r²SCAN gives NiLa2PN (P21/m) a lightness in the CIE L*a*b* color space of 68, a CIELAB red-green coordinate a* of -1, a yellowness (b*) of 3 and a CIELAB chroma C* of 3.

r²SCAN predicts that Co8Si (I4/mmm) has a lightness in the CIE L*a*b* color space of 84, a CIELAB red-green coordinate a* of 0.00, a yellowness (b*) of 4 and a CIELAB chroma C* of 4.

r²SCAN predicts that ordered RuGa0.2Al0.8 (P4/mmm) has a lightness in the CIE L*a*b* color space of 62, a CIELAB red-green coordinate a* of 29 and a CIELAB chroma C* of 30.

r²SCAN predicts that Pd2CuSn (P4/mmm) has a lightness in the CIE L*a*b* color space of 81, a CIELAB red-green coordinate a* of 0.00, a yellowness (b*) of 5 and a CIELAB chroma C* of 5.

r2SCAN+rVV10 gives Ba4AuBi2 (R-3m) a lightness in the CIE L*a*b* color space of 70, a CIELAB red-green coordinate a* of -3, a yellowness (b*) of -10 and a CIELAB chroma C* of 10.

r²SCAN predicts that V4Mo3Pt (P4/mmm) has a lightness in the CIE L*a*b* color space of 82, a CIELAB red-green coordinate a* of 1, a yellowness (b*) of 0.00 and a CIELAB chroma C* of 1.

r²SCAN gives La5Mg4Ag4 (I4/m) a lightness in the CIE L*a*b* color space of 82, a CIELAB red-green coordinate a* of -1, a yellowness (b*) of 6 and a CIELAB chroma C* of 7.

r²SCAN gives AgPd5La2 (I4/mmm) a lightness in the CIE L*a*b* color space of 77, a CIELAB red-green coordinate a* of -4, a yellowness (b*) of 3 and a CIELAB chroma C* of 5.

r²SCAN gives NbV3Ga2C2 (P3m1) a lightness in the CIE L*a*b* color space of 76, a CIELAB red-green coordinate a* of 0.00, a yellowness (b*) of -2 and a CIELAB chroma C* of 2.

r²SCAN predicts that InAg2Mg (P63/mmc) has a lightness in the CIE L*a*b* color space of 84, a CIELAB red-green coordinate a* of 0.00, a yellowness (b*) of -3 and a CIELAB chroma C* of 3.

r²SCAN gives In4PdMg (Cmcm) a lightness in the CIE L*a*b* color space of 90, a CIELAB red-green coordinate a* of -1, a yellowness (b*) of 0.00 and a CIELAB chroma C* of 1.

r²SCAN gives AlAu4La2Si3 (P-4m2) a lightness in the CIE L*a*b* color space of 76, a CIELAB red-green coordinate a* of -2, a yellowness (b*) of -2 and a CIELAB chroma C* of 2.